Calculated properties

Task: estimate the r2SCAN+rVV10 result for NbSn₂PtS₈ [P2/m].
Answer: mean bond length between the Nb site and its 6 nearest neighbours 2.492 Å